Simulation summary

## BiTaO4 (Pnna), neutral Bi vacancy
DFT-r2SCAN results
total magnetic moment difference (cell with one vacancy minus perfect cell): 1 μB

## Eu2 Mo3 O12 (C2/c, no. 15), v_Mo⁰ center
r²SCAN+U results
total magnetic moment difference (cell with one vacancy minus perfect cell): -2 μB

## Sb2 Sr9 Te6 (P-4m2, no. 115), v_Te⁰ center
r²SCAN+rVV10 results
total magnetic moment difference (cell with one vacancy minus perfect cell): 0.00 μB

## Cd3 Hg2 S4 Se1 (Cm, no. 8), v_Cd⁰ center
r²SCAN+rVV10 results
total magnetic moment difference (cell with one vacancy minus perfect cell): 0.00 μB

## Ag4SnTe5 (I-4), neutral Ag vacancy
r²SCAN+rVV10 results
total magnetic moment difference (cell with one vacancy minus perfect cell): 0.00 μB

## Sr4Ti4O11 (Amm2), neutral O vacancy
DFT-r2SCAN results
total magnetic moment difference (cell with one vacancy minus perfect cell): -1.68 μB

## Bi2 Sr5 Te2 (P2₁/c, no. 14), v_Te⁰ center
r²SCAN+rVV10 results
total magnetic moment difference (cell with one vacancy minus perfect cell): 0.00 μB

## LuMnN (P4/nmm), neutral N vacancy
DFT-r2SCAN results
total magnetic moment difference (cell with one vacancy minus perfect cell): 0.36 μB